First-principles data

VCoOs (P6₃/mmc, hexagonal) | r2SCAN | net moment: 0.00 μB/formula unit
CrFe₄Co₁₀Ga₅ (R-3m, rhombohedral) | PBE (remark: another spin order may be lower) | total magnetic moment: 23.2 μB per formula unit
Ag2Au8Al (C2/m) | r2SCAN | magnetic moment: 0.00 μB per formula unit
YSeS (P4/nmm, tetragonal) | PBE | magnetic moment per formula unit: 0.00 μB
Bi2GeO5 (Cmc21) | r2SCAN | magnetic moment: 0.00 μB/formula unit
GeVO₄ (P-42₁m, tetragonal) | r²SCAN+U | total magnetic moment per formula unit: 0.00 μ_B
LiBiSe₂ (Fdd2, orthorhombic) | r²SCAN+rVV10 | total spin moment: 0.00 μB per formula unit
LaAs5O9 (Cm) | r²SCAN+rVV10 | magnetic moment per formula unit: 0.00 μB
orthorhombic La₂CoO₄ | r²SCAN+U | total magnetic moment: 0.00 μB per formula unit
SnNbO₄ (Cm, monoclinic) | r2SCAN | net moment per formula unit: 0.00 μB
Sc2ZrRu (Fm-3m) | r2SCAN | magnetic moment: 1.81 μB per formula unit
NiFe (P4/nmm, tetragonal) | PBE | magnetic moment: 3.19 μB per formula unit